First-principles data

Formula & Space group & Method & Remark & Formation energy [eV per atom] & experiment \\
\hline
C14H20CuN10O8 & P-1, #2 & r2SCAN+rVV10 & - & -0.18 & - \\
CaCoSi2 & P21/m & r2SCAN & - & -0.53 & - \\
TlGeF3 & P21/m, #11 & r2SCAN+rVV10 & - & -2.17 & - \\
Gd3Ni6Si2 & Im-3m & r2SCAN & - & -0.58 & - \\
CuFeCrTe4 & P4122, #91 & r2SCAN & - & -0.22 & - \\
Nd4Si2O7S3 & I41/amd, #141 & r2SCAN & - & -3.16 & - \\
Ca2HfZrSb4 & P2/m & PET-OMat-S (machine-learned potential) & - & -0.75 & - \\
BaSrCa4 & F-43m & r2SCAN & - & -0.01 & - \\
RbNa2AgF8 & P-1 & r2SCAN & - & -1.94 & - \\
Rb2CaZn2Se2S2 & Cm, #8 & HSE06 & - & -1.36 & - \\
Hf2ZnIn & P4/mmm, #123 & r2SCAN & - & -0.20 & - \\
Sc3Rh2PdGa3 & P-62m, #189 & PET-OMat-S (machine-learned potential) & - & -0.85 & - \\
Co2Ni & C2/m, #12 & r2SCAN & - & -0.02 & - \\
VO2 & Pnma, #62 & r2SCAN+U & - & -2.39 & VO2 (alpha, monoclinic, P21/c): formation enthalpy = -717.6 kJ/mol (298 K) \\
Ca3Rh4P4 & Immm & r2SCAN & - & -1.13 & - \\
V7Pd9 & I4/mmm & MACE-MPA-0 (machine-learned potential) & - & -0.20 & - \\
Ba2Pd6Si & Fm-3m & r2SCAN & - & -0.60 & - \\
BaAg2Ga3 & P6/mmm, #191 & r2SCAN+D3(BJ)-ATM & - & -0.28 & - \\
Co2MnNiB2 & Fmm2 & MACE-MPA-0 (machine-learned potential) & - & -0.29 & - \\
Zr6IrPt & I4/mmm, #139 & r2SCAN & - & -0.52 & - \\
Zr2MoCoIr2Si3 & Amm2 & MACE-MPA-0 (machine-learned potential) & - & -0.83 & - \\
CePdCl6 & P-1 & r2SCAN+rVV10 & - & -1.62 & - \\
NiCo5 & P2/m, #10 & optB86b-vdW & doubtful: it includes the strain energy of another functional's geometry & 0.02 & - \\
Au3In2Sn2 & C2/m, #12 & r2SCAN & - & -0.15 & - \\